- SbB5N6 (space group R32): GFN1-xTB (tight binding) unit cell volume (hexagonal axes) 368.6 Å³, number of atoms in the cell 36
- FeIn2Si (space group P4/nmm): r2SCAN unit cell volume 1459 Å³, number of atoms in the cell 80